Simulation summary

Crystal, Space group, Case, Functional, Remark, Result
ZnTe(110)/AlAs(100) heterostructure, -, -, r²SCAN+rVV10 with HSE06 band edges, -, valence band lineup (ZnTe measured from AlAs) 0.12 eV; conduction band lineup (ZnTe measured from AlAs) 0.17 eV
orthorhombic vanadium dioxyfluoride, "Pbcm, orthorhombic", -, r²SCAN+rVV10, -, dNN(V–O) 1.57 Å; dNN(V–F) 1.74 Å
hexagonal barium iodide, "P-62m, hexagonal", -, r²SCAN+rVV10, -, in-plane (ab) electron effective mass 0.57 m₀; me* along c 0.51 m₀
C24H22Cl2CoN6O2, P-1, -, r²SCAN+rVV10, -, bulk modulus B0 13 GPa
trigonal CrF6GeIn, "P3, trigonal", -, HSE, -, total magnetic moment per atom 0.3 Bohr magnetons per atom
Magnéli phase O9V5, "P-1, triclinic", -, r²SCAN+U, -, interband contribution to ε2 at 0.5 eV 12; interband contribution to ε2 at 0.75 eV 12; interband contribution to ε2 at 1 eV 12; interband contribution to ε2 at 1.25 eV 8.1; interband contribution to ε2 at 1.5 eV 6.6; interband contribution to ε2 at 2 eV 3.8
baddeleyite (zirconia), -, cadmium on the zirconium site (Cd_Zr), HSE, -, trap level Et − Ev (0/2-) 1.27 eV; trap depth Ec − Et (0/2-) 3.99 eV
ZnSnAs2(110)/InP(110) heterostructure, -, -, r²SCAN+rVV10 with dielectric-dependent hybrid r²SCAN band edges, not checked against measurements, valence band lineup (ZnSnAs2 measured from InP) 0.55 eV; conduction band lineup (ZnSnAs2 measured from InP) -0.36 eV
triclinic Cs2PSe5, "P-1, triclinic", electron carriers, HSE06 + SOC, -, "S (300 K, doping 1e+18 cm⁻³) -564 μV K⁻¹; S (300 K, doping 1e+19 cm⁻³) -367 μV K⁻¹; S (300 K, doping 1e+20 cm⁻³) -179 μV K⁻¹; S (300 K, doping 1e+21 cm⁻³) -32 μV K⁻¹"
"SrMg2As2(0001)/Si(110) heterostructure, fit 2", -, -, r²SCAN+rVV10 with HSE06 band edges, -, valence band lineup (SrMg2As2 measured from Si) -0.538 eV; conduction band lineup (SrMg2As2 measured from Si) 0.204 eV
NiOBr, P4/nmm, -, r²SCAN+U+rVV10, -, average volume of nickel atoms by Bader partitioning 8.7 Å^3; average volume of oxygen atoms by Bader partitioning 10.7 Å^3; average volume of bromine atoms by Bader partitioning 25.5 Å^3
tetragonal ScTe5Y4, "I4/mmm, tetragonal", -, r²SCAN+rVV10, -, Fermi-level density of states 0.46 per eV per atom
orthorhombic Ba2Sn, "Pnma, orthorhombic", -, r²SCAN, -, B/G 1.89; longitudinal elastic wave velocity (vl) 2.74 km s⁻¹; shear-wave speed cs 1.53 km s⁻¹; average sound velocity 1.70 km s⁻¹; Debye temp. 143 K; minimum lattice thermal conductivity 0.26 W/(m K)
tetragonal Cu2HgS4Si, "I-42m, tetragonal", -, HSE, -, volume per atom 20 Å³/atom
tetragonal lanthanum platinum borocarbide(101) surface, "I4/mmm, tetragonal", "outermost layer a half layer of La, subsurface Pt", r²SCAN, -, electron work function 2.5 eV
orthorhombic Ba2N3V, "Cmce, orthorhombic", "erbium on the barium site (Er_Ba), at (0, 0.14, 0.58), Wyckoff 8f", r²SCAN with HSE06 band edges, further charges may be stable; 4f levels left out, trap level Et − Ev (+/0) 2.38 eV; trap depth Ec − Et (+/0) 0.02 eV